Calculations on Al2Pd (Fm-3m) with r²SCAN, from the optical spectrum yield a plasma energy of the free electrons of 8.53 eV.